Computed values

[PET-OMAD-S (machine-learned potential)] MoHfN2 (space group P-6m2, no. 187): conventional cell volume = 42.65 Å³, number of atoms in the cell = 4
[r2SCAN+rVV10] CeLaCs2S4 (space group P2/m, no. 10): conventional cell volume (8 atoms) = 255.1 Å³
[r2SCAN+rVV10] NbCsCl6 (space group F-43m, no. 216): conventional cell volume (32 atoms) = 1033 Å³
[SevenNet-l3i5 (machine-learned potential)] TiZrBa2O6 (space group Fm-3m, no. 225): conventional cell volume = 568.0 Å³, number of atoms in the cell = 40
[r2SCAN+rVV10] K2NaPaSe4 (space group P2/m): conventional cell volume (Z = 1) = 233.5 Å³
[EAM (force field)] NiCuZr4 (space group I422, no. 97): conventional cell volume = 215.3 Å³, number of formula units Z = 2, volume per atom = 17.94 Å³
[LDA] Ga3BAs4 (space group P-43m, no. 215): conventional cell volume = 158.4 Å³, number of atoms in the cell = 8
[PBE] Ni2InSb (space group Pmn21): conventional cell volume (Z = 2) = 136.7 Å³
[PBEsol+D3(BJ)] rhombohedral Bi: conventional cell volume (hexagonal axes) = 195.5 Å³, number of atoms in the cell = 6
[HSE06] NiPdMn (space group P-6m2, no. 187): conventional cell volume (3 atoms) = 42.21 Å³
[SevenNet-l3i5 (machine-learned potential)] Au2SbBi (space group P4/mmm): conventional cell volume (Z = 1) = 98.56 Å³
[PET-OMat-S (machine-learned potential)] TlFe2S2 (space group I4/mmm, no. 139): conventional cell volume (10 atoms) = 180.5 Å³, volume per atom = 18.05 Å³
[PET-MAD-S 1.6 (machine-learned potential)] NbCu (space group Pmmn) (remark: doubtful: it relaxed to a cell whose proportions differ from the given one's by over 8%): conventional cell volume (Z = 2) = 60.79 Å³
[r2SCAN+rVV10] Mo2RuSe4 (space group P1, no. 1): conventional cell volume = 295.7 Å³, number of formula units Z = 2
[PBE] CoPtFeMn (space group P4mm, no. 99): conventional cell volume = 52.82 Å³, number of formula units Z = 1
[r2SCAN] AuNaICl (space group R3m, no. 160): conventional cell volume (hexagonal axes) = 409.3 Å³, number of formula units Z = 3, volume per atom = 34.11 Å³
[PBE] SnCuLi2 (space group F-43m, no. 216): conventional cell volume = 251.0 Å³, number of atoms in the cell = 16
[AM05] Pb2Zn2Ca (space group P4/nmm, no. 129): conventional cell volume (10 atoms) = 252.2 Å³
[PBEsol] V2Cs2TeSSe4 (space group P1, no. 1): conventional cell volume = 301.4 Å³, number of formula units Z = 1
[r2SCAN+SOC] TiTaNbAl5 (space group P4/mmm): conventional cell volume (Z = 1) = 128.9 Å³
[PET-MAD-S 1.6 (machine-learned potential)] Sn3GeSi4C8 (space group R3m, no. 160): conventional cell volume (hexagonal axes) = 608.1 Å³, number of formula units Z = 3
[r2SCAN] Mg2SnSiN4 (space group Aem2): conventional cell volume = 391.1 Å³, number of formula units Z = 4, volume per atom = 12.22 Å³
[PBEsol] Tc3ReY2 (space group P6_3/mmc, no. 194): conventional cell volume (12 atoms) = 215.4 Å³
[PET-OMAD-S (machine-learned potential)] Al4In2P3As3 (space group P3m1, no. 156): conventional cell volume (Z = 1) = 279.3 Å³
[r2SCAN+rVV10] K2CrS4 (space group Pnma): conventional cell volume (Z = 4) = 708.1 Å³, volume per atom = 25.29 Å³
[PBE] Bi4Au2YLa (space group P4mm, no. 99): conventional cell volume (8 atoms) = 219.9 Å³, volume per atom = 27.49 Å³
[HSE06] Ti3Ge (space group Pm-3n, no. 223): conventional cell volume (Z = 2) = 126.9 Å³
[HSE06] AuTlS2 (space group Cmcm, no. 63): conventional cell volume (16 atoms) = 493.0 Å³, volume per atom = 30.81 Å³
[LDA] AuCuS4Cl2 (space group C2, no. 5): conventional cell volume (16 atoms) = 335.8 Å³, volume per atom = 20.99 Å³
[HSE06] AlHg2AgS4 (space group I-42m, no. 121): conventional cell volume (Z = 2) = 378.2 Å³
[r2SCAN] Ga2AuCu5 (space group I4/mmm, no. 139): conventional cell volume (16 atoms) = 209.0 Å³, volume per atom = 13.06 Å³
[PBEsol] SnNa4Se4 (space group P-42_1c, no. 114): conventional cell volume = 479.1 Å³, number of formula units Z = 2